First-principles data

Cd₂MgTe₃ (Cmc2₁), on the lattice of MgHg2Te3 / HSE / lowest optical phonon at the zone centre (negative if imaginary) 32.71 cm⁻¹
Nb₃Ba₇O₁₅ (P1) / r²SCAN / net moment 0.04 μB per atom
Bi₂BeFr₄ (R-3m) / r2SCAN+rVV10 / energy above hull 37 meV/atom / density 5.86 g/cm³ / formation energy with spin-orbit coupling -0.375 eV/atom
Ti₂HfSi₂ (P4/mbm), (101) surface, 9.0 Å film / r2SCAN+SOC / density of states within about 0.2 eV of the Fermi level 0.808 states/eV per atom